First-principles data

Ca2AuGa4Al3 (P-4m2); r2SCAN; intensity reflection coefficient at 450 nm: 64 %; intensity reflection coefficient at 550 nm: 56 %; intensity reflection coefficient at 633 nm: 55 %; intensity reflection coefficient at 650 nm: 56 %